[HSE06] Sb2SiO5 in C2/c: calculated band gap = 4.4 eV